Compound & Space group & System & Theory & Remark & Result & experiment \\
\hline
orthorhombic As$_3$B$_4$N & No. 38 & - & GFN1-xTB (tight binding) & - & lowest optical phonon frequency at Γ (imaginary shown as negative) 59.25 cm⁻¹ & - \\
tetragonal distrontium rhodate & No. 139 & - & PBEsol+DMFT at 600 K & - & percentage of magnetic-ion-derived states at the poorer edge of the DMFT gap E$_g$, reported as 0 if E$_g$ is zero or set by a wide band 0.00 % & - \\
monoclinic CsI$_4$K$_2$Rb & No. 10 & - & r2SCAN with spin–orbit coupling & - & spin-orbit-induced spin splitting in the valence band 0.00 meV; linear-in-k valence-band spin-splitting parameter 0.00 eV Å; conduction-band spin splitting 0.00 meV; k-linear conduction-band spin-splitting coefficient 0.00 eV Å & - \\
hexagonal CaGa$_2$P$_2$ & No. 194 & H interstitial defect, growth conditions giving the lowest defect formation energy & r2SCAN with HSE06 band edges & - & formation energy (charge +1, Fermi level at VBM) 1.90 eV; formation energy (charge 0, Fermi level at VBM) 1.79 eV; formation energy (charge -1, Fermi level at VBM) 1.80 eV & - \\
In2Ga3Al3P8 & Pm & - & HSE06 & - & computed largest gap near E$_F$ 2.151 eV; computed occupied-unoccupied gap 2.151 eV & - \\
tetragonal Co$_6$MoV & No. 123 & - & r2SCAN & - & magnetic transition temperature (MFA) 423 K; paramagnetic Curie temperature θ$_p$ -517 K; magnon bandwidth W 719 meV & - \\
orthorhombic phosphorus pentoxide (100) with a cubic magnesium sulfide (100) overlayer & - & - & r2SCAN+rVV10 with HSE06 band edges & - & VBM of MgS relative to P$_2$O$_5$ 5.52 eV; CBM of MgS relative to P$_2$O$_5$ 1.75 eV & - \\
trigonal BaO$_6$TaTe & No. 163 & - & r2SCAN & has imaginary modes & largest imaginary phonon frequency -605 cm⁻¹ & - \\
Rb2BaNpSe4 & P2/m & - & r2SCAN+rVV10 & - & EFG V$_{zz}$ (Ba) 7.80 ×10²¹ V/m²; Ba-site field-gradient asymmetry parameter 0.99; unsigned quadrupole coupling constant (QCC) of Ba 44.5 MHz; frequency of the uppermost Ba NQR line 25.6 MHz & - \\
orthorhombic indium(I) bromide (110) with a cubic copper tantalum selenide (110) overlayer & - & - & r2SCAN+rVV10 with HSE06 band edges & - & VBM of Cu$_3$TaSe$_4$ relative to InBr -0.88 eV & - \\
orthorhombic AgLa$_3$O & No. 63 & - & r2SCAN+rVV10 & - & average QTAIM atomic volume of La 26.7 Å3; average QTAIM atomic volume of Ag 33.1 Å3; average QTAIM atomic volume of O 13.2 Å3 & - \\
C8H18Cl2N2PtS2 & P-1 & - & r2SCAN+rVV10 & - & hull distance 178 meV per atom; cohesive energy per atom 4.10 eV atom⁻¹; D$_{calc}$ 2.24 g cm⁻³; energy of formation including the spin-orbit interaction -0.215 eV atom⁻¹ & - \\
amorphous Al2O3 & - & Eu on Al's site, mean over sites & HSE06 & this method missed its lab check; a learned potential made the glass & unrelaxed charge transition level from E$_{VBM}$, 0 → -1 in the 0 geometry 5.11 eV; vertical (Franck–Condon) 0 → -1 transition level below the CBM 0.35 eV; unrelaxed charge transition level from E$_{VBM}$, -1 → 0 in the -1 geometry 2.45 eV; vertical (Franck–Condon) -1 → 0 transition level below the CBM 3.01 eV & - \\
Bi4GeTe7 & P-3m1 & - & HSEsol & - & formation energy -0.21 eV atom⁻¹ & formation enthalpy -191 kJ/mol \\
triclinic C$_8$H$_{14}$ClGaN$_6$S$_2$ & No. 2 & - & r2SCAN+rVV10 & - & m*$_h$ (31° off [101]) 2.1 m_0; m*$_h$ (13° off [11$\bar{1}$]) 21 m_0 & - \\
AlN & P42/mnm & interstitial N, in the growth that favours it most & r2SCAN with HSE06 band edges & - & formation energy with the Fermi level at midgap 4.88 eV & - \\
interface of magnesium sulfide with gallium arsenide on a (110) GaAs substrate & - & - & HSE06 with spin–orbit coupling & - & VBM of MgS relative to GaAs -2.695 eV; computed E$_g$(MgS) 4.532 eV; computed E$_g$(GaAs) 1.304 eV & - \\
alpha-germanium monosulfide & - & - & r2SCAN+rVV10 & - & compression modulus 31 GPa & bulk modulus 40.7 GPa (alpha-SnS type) \\
scandium aluminate perovskite & - & - & PBE+D3 & - & elastic stiffness coefficient c$_{33}$ 386 GPa; elastic stiffness coefficient c$_{44}$ 119 GPa; elastic stiffness coefficient c$_{66}$ 156 GPa & - \\
trigonal Nb$_3$Sn$_2$V$_4$ & No. 164 & - & r2SCAN & - & compression modulus 144 GPa & - \\
tetragonal IrO$_4$Rb$_2$Tl & No. 119 & - & r2SCAN & - & EFG V$_{zz}$ (Tl) 1.09 ×10²¹ V/m²; Tl-site field-gradient asymmetry parameter 0.00; EFG V$_{zz}$ (O) -2.47 ×10²¹ V/m²; O-site field-gradient asymmetry parameter 0.65; unsigned quadrupole coupling constant (QCC) of O 1.53 MHz; frequency of the uppermost O NQR line 0.428 MHz & - \\
rhombohedral FeO$_8$V$_3$Zn$_2$ & No. 166 & - & r2SCAN+U & - & EFG V$_{zz}$ (V) -8.14 ×10²¹ V/m²; V-site field-gradient asymmetry parameter 0.21; unsigned quadrupole coupling constant (QCC) of V 10.2 MHz; frequency of the uppermost V NQR line 2.18 MHz & - \\
orthorhombic Ir$_3$Si$_4$ & No. 62 & - & r2SCAN & - & per-axis rms displacement of Ir atoms from equilibrium at 298 K 0.057 Å; per-axis rms displacement of Si atoms from equilibrium at 298 K 0.064 Å & - \\
ThCuPO & P4/nmm & - & r2SCAN with spin–orbit coupling & The undoped crystal's own electrons and holes change the coefficient by 10 μV/K or more up to 10²⁰ per cm³ at 300 K, up to 10²⁰ at 600 K and up to 10²⁰ at 900 K, and the second set's often at heavier doping and lower temperature too. Those values, of which some even have their sign reversed, hang on the overlap, and on giving electrons and holes the same relaxation time. r2SCAN can close a real gap & Seebeck coefficient at zero doping and T = 300 K -1 μV K⁻¹; Seebeck coefficient at zero doping and T = 600 K -1 μV K⁻¹; Seebeck coefficient at zero doping and T = 900 K 3 μV K⁻¹ & - \\